Simulation summary

orthorhombic CoLi₅N₃ (No. 20) was studied in r2SCAN, where its unit cell volume (36 atoms) equals 322.2 Å³ and its volume per atom equals 8.950 Å³.

Within LDA, rock-salt NbC (No. 225) is found to have a unit cell volume of 88.34 Å³ and a number of formula units Z of 4.